Calculated properties

Q: What does DFT (r2SCAN) give for CaScNi2Ga (space group Imm2)?
A: The main component V_zz of the EFG tensor at Ca is -2.15 ×10²¹ V/m², the η_Q(Ca) is 0.43, the size of the Ca NMR quadrupolar coupling C_Q is 2.12 MHz, the highest pure quadrupole resonance frequency of calcium is 0.446 MHz, the main component V_zz of the EFG tensor at Sc is 2.57 ×10²¹ V/m² and the η_Q(Sc) is 0.44.

Q: What does DFT (r2SCAN) give for Ba₃LaInO₆ (space group R-3c)?
A: The main component V_zz of the EFG tensor at Ba is 8.41 ×10²¹ V/m², the η_Q(Ba) is 0.28, the size of the Ba NMR quadrupolar coupling C_Q is 48.0 MHz, the highest pure quadrupole resonance frequency of barium is 24.3 MHz, the main component V_zz of the EFG tensor at La is -31.7 ×10²¹ V/m² and the η_Q(La) is 0.00.

Task: estimate the DFT (r2SCAN) result for Y₂IrGa (space group P4/mmm).
Answer: main component V_zz of the EFG tensor at Y 5.05 ×10²¹ V/m², η_Q(Y) 0.69, main component V_zz of the EFG tensor at Ga -1.81 ×10²¹ V/m², η_Q(Ga) 0.00, size of the Ga NMR quadrupolar coupling C_Q 7.46 MHz and highest pure quadrupole resonance frequency of gallium 3.73 MHz

Q: What does DFT (r2SCAN) give for stillwellite-type LaSiBO₅ (space group P3₁21)?
A: The main component V_zz of the EFG tensor at B is 0.52 ×10²¹ V/m², the η_Q(B) is 0.68, the size of the B NMR quadrupolar coupling C_Q is 0.510 MHz and the highest pure quadrupole resonance frequency of boron is 0.274 MHz.

Q: What does DFT (r2SCAN) give for LaMg₃Ga₂ (space group Immm)?
A: The main component V_zz of the EFG tensor at La is 13.4 ×10²¹ V/m², the η_Q(La) is 0.12, the size of the La NMR quadrupolar coupling C_Q is 66.9 MHz and the highest pure quadrupole resonance frequency of lanthanum is 14.3 MHz.

Task: estimate the r²SCAN+rVV10 result for SbBrF₈ (space group Pcca).
Answer: main component V_zz of the EFG tensor at Sb -7.16 ×10²¹ V/m², η_Q(Sb) 0.28, size of the Sb NMR quadrupolar coupling C_Q 94.1 MHz, highest pure quadrupole resonance frequency of antimony 27.8 MHz, main component V_zz of the EFG tensor at Br -164 ×10²¹ V/m² and η_Q(Br) 0.14

Q: What does r²SCAN+rVV10 give for CsAu₂SbSe₄ (space group I222)?
A: The main component V_zz of the EFG tensor at Cs is 4.07 ×10²¹ V/m², the η_Q(Cs) is 0.30, the size of the Cs NMR quadrupolar coupling C_Q is 0.337 MHz, the highest pure quadrupole resonance frequency of cesium is 0.072 MHz, the main component V_zz of the EFG tensor at Sb is 2.29 ×10²¹ V/m² and the η_Q(Sb) is 0.31.

Task: estimate the DFT (r2SCAN) result for Li₅ScO₄ (space group P2/m).
Answer: main component V_zz of the EFG tensor at Sc -3.26 ×10²¹ V/m², η_Q(Sc) 0.56, size of the Sc NMR quadrupolar coupling C_Q 17.3 MHz and highest pure quadrupole resonance frequency of scandium 3.60 MHz

Task: estimate the r²SCAN+rVV10 result for Ca₂YbAsCl₃ (space group P4/mmm).
Answer: main component V_zz of the EFG tensor at Ca -5.06 ×10²¹ V/m², η_Q(Ca) 0.00, size of the Ca NMR quadrupolar coupling C_Q 4.99 MHz, highest pure quadrupole resonance frequency of calcium 1.07 MHz, main component V_zz of the EFG tensor at As -0.167 ×10²¹ V/m² and η_Q(As) 0.00

Q: What does DFT (r2SCAN) give for PuAlB4 (space group Pbam)?
A: The main component V_zz of the EFG tensor at Al is 1.20 ×10²¹ V/m², the η_Q(Al) is 0.37, the size of the Al NMR quadrupolar coupling C_Q is 4.27 MHz and the highest pure quadrupole resonance frequency of aluminum is 1.25 MHz.

Task: estimate the r²SCAN+U result for SrCu(SO₄)₂ (space group P-1).
Answer: main component V_zz of the EFG tensor at Sr 2.99 ×10²¹ V/m², η_Q(Sr) 0.82, size of the Sr NMR quadrupolar coupling C_Q 22.0 MHz, highest pure quadrupole resonance frequency of strontium 3.46 MHz, main component V_zz of the EFG tensor at Cu -23.8 ×10²¹ V/m² and η_Q(Cu) 0.15

Task: estimate the r²SCAN+rVV10 result for Ag₂HgSnTe₂S₂ (space group Fmm2).
Answer: main component V_zz of the EFG tensor at Ag 5.84 ×10²¹ V/m², η_Q(Ag) 0.51, main component V_zz of the EFG tensor at Sn -0.76 ×10²¹ V/m², main component V_zz of the EFG tensor at Te -46.8 ×10²¹ V/m² and η_Q(Te) 0.78

Q: What does DFT (r2SCAN) give for CsMnO₄ (space group Pnma)?
A: The main component V_zz of the EFG tensor at Cs is -3.56 ×10²¹ V/m², the η_Q(Cs) is 0.78, the size of the Cs NMR quadrupolar coupling C_Q is 0.296 MHz, the highest pure quadrupole resonance frequency of cesium is 0.059 MHz, the main component V_zz of the EFG tensor at Mn is -0.68 ×10²¹ V/m² and the η_Q(Mn) is 0.39.

Q: What does DFT (r2SCAN) give for Sr₈Ca (space group I4/mmm)?
A: The main component V_zz of the EFG tensor at Ca is 0.07 ×10²¹ V/m², the η_Q(Ca) is 0.00, the size of the Ca NMR quadrupolar coupling C_Q is 0.066 MHz and the highest pure quadrupole resonance frequency of calcium is 0.014 MHz.

Q: What does r²SCAN+rVV10 give for Rh₄InBi₁₂ (space group Im-3)?
A: The main component V_zz of the EFG tensor at Rh is -0.34 ×10²¹ V/m², the η_Q(Rh) is 0.00, the main component V_zz of the EFG tensor at In is 0.00 ×10²¹ V/m², the main component V_zz of the EFG tensor at Bi is -35.9 ×10²¹ V/m², the η_Q(Bi) is 0.61 and the size of the Bi NMR quadrupolar coupling C_Q is 366 MHz.

Task: estimate the DFT (r2SCAN) result for V2Ni3Pd (space group Pmm2).
Answer: main component V_zz of the EFG tensor at Pd 6.92 ×10²¹ V/m², η_Q(Pd) 0.34, size of the Pd NMR quadrupolar coupling C_Q 110 MHz and highest pure quadrupole resonance frequency of palladium 32.4 MHz